Crystal, Symmetry, Functional, Result
tetragonal RbBa₄Sb₃O, I4/mcm, PBE, unit cell volume (Z = 4) 1366 Å³
B27 iron monoboride, -, LAK, unit cell volume (Z = 4) 70.80 Å³
monoclinic Na₄SnGe₂S₆, C2, r2SCAN, unit cell volume (26 atoms) 604.0 Å³
TiVRe10N6, R3m, r2SCAN, "unit cell volume (hexagonal axes, Z = 3) 607.0 Å³"